Simulation summary

formula & space group & system & theory & result \\
\hline
Fe$_{5}$Si & No. 164 & (01$\bar{1}$1)-oriented surface & DFT (r2SCAN) & E$_{vac}$ − E$_{F}$ 4.00 eV \\
AgCd3 & Fm-3m & - & DFT (r2SCAN) & D$_{calc}$ 9.33 g/cm³; energy above the convex hull of competing phases 56 meV atom⁻¹; cohesive energy 1.51 eV atom⁻¹; DOS at E$_{F}$ 0.19 per eV per atom \\